Computed values

Q: What does r2SCAN+U give for Mn3OF8 (P-1)?
A: The electron effective mass m* is 4.60 m_e.

Q: What does r2SCAN+rVV10 give for NaCrSnSe4 (Pm)?
A: The electron effective mass m* is 0.53 m_e.

Task: estimate the r²SCAN result for ordered Cd0.6Zn0.4Te (I-4m2).
Answer: electron effective mass m* 0.10 m_e

Q: What does r²SCAN give for Ge7S5SeTe (R3m)?
A: The electron effective mass m* is 0.28 m_e.

Q: What does r²SCAN give for Lu2PdO4 (Cmce)?
A: The electron effective mass m* is 2.20 m_e.

Task: estimate the r²SCAN result for Li2TiSe3 (C2/m).
Answer: electron effective mass m* 1.40 m_e

Q: What does r²SCAN give for Ag2ZrSeS2 (C2/m)?
A: The electron effective mass m* is 1.80 m_e.

Task: estimate the r2SCAN+rVV10 result for C8H14Cl2Cu2N4S2 (P21/c).
Answer: electron effective mass m* 16.00 m_e

Q: What does r2SCAN+rVV10 give for KTlPu2Cl8 (P2/m)?
A: The electron effective mass m* is 16.00 m_e.

Task: estimate the HISS+SOC result for C7H5As (Pc).
Answer: electron effective mass m* 1.72 m_e

Task: estimate the HISS result for LiBi3O4At2 (Amm2).
Answer: electron effective mass m* 0.33 m_e

Q: What does r2SCAN+rVV10 give for Ba3InSe4Cl (I4/mcm)?
A: The electron effective mass m* is 0.51 m_e.

Q: What does r²SCAN give for K3ScF6 (P21/c)?
A: The electron effective mass m* is 0.62 m_e.

Q: What does HISS give for C34H44 (P-1) (at 1.5 GPa)?
A: The electron effective mass m* is 2.93 m_e.

Task: estimate the r²SCAN result for CaY2S4 (Pnma).
Answer: electron effective mass m* 0.52 m_e

Task: estimate the HSE06+D3 result for Ga2Te2ClBr (Cm).
Answer: electron effective mass m* 0.38 m_e

Task: estimate the r²SCAN result for AgUVO6 (P21/c).
Answer: electron effective mass m* 6.60 m_e

Q: What does r²SCAN give for Al4CO4 (Cmc21)?
A: The electron effective mass m* is 0.40 m_e.

Task: estimate the r2SCAN+rVV10 result for BaSn2S4 (Pnma).
Answer: electron effective mass m* 0.85 m_e

Task: estimate the r²SCAN result for Os2Sb2TeS (P-1).
Answer: electron effective mass m* 0.52 m_e

Task: estimate the r2SCAN+rVV10 result for K3Y3ZrSe8 (R-3m).
Answer: electron effective mass m* 0.81 m_e

Q: What does r2SCAN+U give for MgFe2O5 (Cmcm)?
A: The electron effective mass m* is 2.00 m_e.

Q: What does r²SCAN give for RhSbAs (P21/c)?
A: The electron effective mass m* is 0.36 m_e.

Q: What does GGA-PBEsol give for CaBiS3 (C2/m)?
A: The electron effective mass m* is 0.44 m_e.

Q: What does r²SCAN give for ordered Mg0.5Zn0.5S (P-4m2)?
A: The electron effective mass m* is 0.25 m_e.

Q: What does r²SCAN give for Cu2GaAlO4 (P-3m1)?
A: The electron effective mass m* is 0.59 m_e.

Task: estimate the GGA-PBEsol result for Cs3K2AgSb2 (R-3m) (-1.2% biaxial strain in the (10-10) plane).
Answer: electron effective mass m* 0.19 m_e

Task: estimate the AM05 result for Cu2InGaO4 (P-6m2).
Answer: electron effective mass m* 0.46 m_e

Task: estimate the r2SCAN+U result for NaNiF3 (Cmcm).
Answer: electron effective mass m* 9.00 m_e

Q: What does r2SCAN+rVV10 give for RbCaZnBr5 (C2/c)?
A: The electron effective mass m* is 0.42 m_e.

Task: estimate the r²SCAN result for BaYGa3O7 (Cmm2).
Answer: electron effective mass m* 0.40 m_e

Task: estimate the r²SCAN result for LiCuP2 (C2/m) (remark: doubtful: the gap is so narrow that the bands may be inverted).
Answer: electron effective mass m* 0.28 m_e